Computed values

Formula & Symmetry & Method & Unit cell volume (hexagonal axes, 60 atoms) [Å³] \\
\hline
rhombohedral In$_{3}$O$_{6}$Sc & R32 & DFT (PBEsol) & 750.2 \\